First-principles data

r2SCAN predicts that hexagonal AlZr<sub>4</sub>B<sub>7</sub> in P-6m2 has a computed VBM–CBM gap of 0.00 eV.
HSE06 gives triclinic C<sub>16</sub>H<sub>48</sub>Si<sub>8</sub> in P-1 a computed VBM–CBM gap of 4.43 eV.
RS-DDH predicts that Ag2PbBr4 in C2/m (+1.5% biaxial strain in the (010) plane) has a computed VBM–CBM gap of 4.08 eV.
PBEsol predicts that trigonal Zn<sub>3</sub>CdBe<sub>4</sub>Se<sub>8</sub> in P3m1 has a computed VBM–CBM gap of 1.53 eV.
GW (G0W0@r2SCAN) predicts that spinel CdHo<sub>2</sub>S<sub>4</sub> (remark: 4f levels left out) has a computed VBM–CBM gap of 2.64 eV.
DD-PBE0 predicts that monoclinic Al<sub>2</sub>HfF<sub>8</sub> in C2/m (+2% (010) biaxial strain, out-of-plane dimension fixed) has a computed VBM–CBM gap of 5.83 eV.
r2SCAN gives triclinic Y<sub>2</sub>RaSi<sub>2</sub>O<sub>7</sub>F<sub>2</sub> in P-1 a computed VBM–CBM gap of 5.64 eV.
r2SCAN gives tetragonal Pt<sub>5</sub>Rh<sub>3</sub> in P4/mmm a computed VBM–CBM gap of 0.00 eV.
HSE06 predicts that rhombohedral Al<sub>2</sub>Ga<sub>3</sub>P<sub>4</sub>As in R3m has a computed VBM–CBM gap of 1.96 eV.
r2SCAN predicts that orthorhombic NiMnSc in Imma has a computed VBM–CBM gap of 0.00 eV.
SCAN gives tetragonal Ga<sub>2</sub>PtPdCa in I-4m2 (using the CaPdCuGa<sub>2</sub> cell parameters) a computed VBM–CBM gap of 0.00 eV.
DD-RSH-CAM with spin-orbit coupling predicts that ZnIn2SnP4 in I-4 has a computed VBM–CBM gap of 1.50 eV.
r2SCAN+rVV10 gives tetragonal AlBiSeCl<sub>4</sub> in I-4 a computed VBM–CBM gap of 2.95 eV.
HSE06 gives rhombohedral NbRb<sub>3</sub>SeTe<sub>3</sub> in R3m a computed VBM–CBM gap of 1.91 eV.
HSE06 predicts that Rh2PtGe in Cmcm has a computed VBM–CBM gap of 0.00 eV.
r2SCAN predicts that L12 Co<sub>3</sub>Ti (uniaxially strained by +0.75% along [111]) (remark: doubtful) has a computed VBM–CBM gap of 0.00 eV.